Calculated properties

r2SCAN+U run on Fe2VO7P (Cm, no. 8) finished: magnetisation μ0M = 0.73 T
r2SCAN + spin-orbit coupling run on VBa4N4 (P-1, no. 2) (remark: The undoped crystal's own electrons and holes change the coefficient by 10 μV/K or more up to 10¹⁹ per cm³ at 300 K, up to 10²⁰ at 600 K and up to 10²⁰ at 900 K, and the second set's often at heavier doping and lower temperature too. Those values, of which some even have their sign reversed, hang on the gap, and on giving electrons and holes the same relaxation time. r2SCAN usually makes a gap too narrow. HSE06 gives these bands a gap of 0.36 eV) finished: intrinsic conductivity per relaxation time σ/τ at 300 K along the least conductive axis = 0.075 ×10¹⁸ per Ω m s, intrinsic conductivity per relaxation time σ/τ at 600 K along the least conductive axis = 0.86 ×10¹⁸ per Ω m s, intrinsic conductivity per relaxation time σ/τ at 900 K along the least conductive axis = 2.1 ×10¹⁸ per Ω m s
r2SCAN with HSE06 band edges run on monoclinic ZrO2 (P21/c), interstitial Na (remark: further charges may be stable) finished: ZPL (h⁺ capture at q = 0) = 4.69 eV, relaxation energy for hole capture in charge state 0 = 0.78 eV, avg. phonon energy (h⁺ capture at q = 0) = 68 meV, HR factor S, lower limit (h⁺ capture, charge state 0) = 11.4, classical activation energy for non-radiative capture of a hole by the defect with charge 0 = 4.94 eV, photoluminescence peak energy for radiative recombination of a valence-band hole with the defect in charge state 0 = 3.92 eV
r2SCAN run on NbGaAl (Cmcm) finished: Fermi-level DOS projected onto Nb 4d orbitals (per eV per Nb atom) = 0.68, Fermi-level DOS projected onto Ga 4s orbitals (per eV per Ga atom) = 0.013, Fermi-level DOS projected onto Ga 4p orbitals (per eV per Ga atom) = 0.094, Fermi-level DOS projected onto Al 3p orbitals (per eV per Al atom) = 0.13
optB88-vdW run on Nb4Ta2C3N3 (P-3m1, no. 164) finished: mean density of states in a window of roughly ±0.4 eV centred on EF = 0.323 states/eV per atom
r2SCAN+rVV10 run on C15H16N2 (P-1, no. 2) finished: C45 = -1.1 GPa, C46 = 0.7 GPa, C56 = 0.5 GPa
r2SCAN run on BiAgPd4 (C2/m, no. 12) finished: R at λ = 450 nm = 53 %, R at λ = 550 nm = 59 %, R at λ = 633 nm = 63 %, R at λ = 650 nm = 64 %
r2SCAN+rVV10 with HSE06 band edges run on niobium pentoxide (100) covered by scandium phosphate (110), lattice match 2 finished: band offset VBM(ScPO4) − VBM(Nb2O5) = -0.709 eV, band offset CBM(ScPO4) − CBM(Nb2O5) = 1.89 eV
r2SCAN shifted to the HSE06 gap run on Cd4NaP3 (R-3m, no. 166) finished: refractive index perpendicular to the c axis at 589 nm = 4.22, c-axis refractive index at 589 nm = 4.19
r2SCAN run on Zr2BaO5 (C2/m, no. 12), temp. 300 K finished: median phonon MFP for thermal transport = 2.9 nm, median velocity of the phonons responsible for heat conduction = 2.5 km/s, τ_median of heat-conducting phonons = 1.7 ps
r2SCAN + spin-orbit coupling run on Pt3Ir3V2 (P-6m2, no. 187) finished: E_MAE = -0.13 meV per magnetic atom, spin magnetization μ₀M = 0.07 T
r2SCAN run on V4C3 (Cmmm, no. 65), spin-orbit: if heavy finished: r2SCAN logarithmically averaged phonon energy ħω_log, with the spin-orbit coupling correction if any = 35.8 meV, r2SCAN London penetration depth λL in the clean limit, including any SOC correction = 61 nm, intrinsic coherence length ξ0 (r²SCAN, SOC-corrected where applicable) = 115 nm, superconducting gap variation across the Fermi surface (r2SCAN, SOC-corrected where applicable) = 74 %, product λ⟨ω²⟩ of EPC constant and mean square phonon frequency in r2SCAN, with any SOC correction = 1024 meV²
r2SCAN+rVV10 run on HgC4N2H4Cl2 (C2/m, no. 12) finished: shear modulus = 7.5 GPa, Young's modulus of elasticity = 20.3 GPa, Poisson's ratio = 0.34, volumetric mass density = 3.50 g/cm^3, inverse volume compressibility = 20.7 GPa, universal anisotropy index (5G_V/GR + KV/KR − 6) = 4.2
r2SCAN+U+rVV10 run on TlCu2MoCl8 (P-1) finished: ΔE_hull = 86 meV/atom, volumetric mass density = 3.97 g/cm^3, formation enthalpy with spin-orbit coupling = -0.902 eV/atom
PBEsol run on AlCd2AgS4 (I-42m, no. 121) finished: lowest zone-center optical phonon frequency (negative if imaginary) = 41.55 cm⁻¹
PBEsol+D3(BJ) run on C4F4S3 (P-1) finished: enthalpy of formation = -0.47 eV/atom
r2SCAN+rVV10 run on TlHgNbBr6 (P-31c) finished: average Bader charge of Tl = 0.74 e, average Bader charge of Hg = 0.15 e, average Bader charge of Nb = 2.10 e, average Bader charge of Br = -0.50 e
r2SCAN run on Ir3Rh3Np2 (Pmmm, no. 47) finished: (ρλ)_max (worst transport axis) = 13.5 ×10⁻¹⁶ Ω m²
r2SCAN run on 15R-zinc(II) sulfide finished: in-plane (ab) hole effective mass = 0.95 m_0, hole effective mass along [001] = 1.5 m_0 [observed: ZnS (hexagonal): hole mass 1.4 m_e (along c, heavy hole); ZnS (wurtzite, P63mc): hole mass 0.49 m_e (in the basal plane, 298 K)]
r2SCAN run on TiAgO2F(001) surface (Ima2, no. 46) finished: γ_surf = 0.80 J m⁻²
r2SCAN+rVV10 run on InAcPbCl6 (P42nm, no. 102) finished: ΔE_hull = 141 meV/atom, atomisation energy per atom = 3.83 eV/atom, volumetric mass density = 3.94 g/cm^3, formation enthalpy with spin-orbit coupling = -1.848 eV/atom
r2SCAN+rVV10 run on AuAsS (Pca21, no. 29) finished: frequency of the highest phonon mode = 370 cm⁻¹, ωLO,max at Γ = 367 cm⁻¹, mean phonon frequency = 184 cm⁻¹, equivalent Debye temperature for the first phonon frequency moment = 353 K, largest frequency gap in the phonon band structure = 42 cm⁻¹, zero-point energy (ZPE) = 34.3 meV/atom
r2SCAN run on Co2YSiP (I4mm, no. 107) finished: volume = 14.1 A^3/atom
r2SCAN run on ZnAg2Y2 (P4/mbm, no. 127) finished: calculated E_gap = 0.00 eV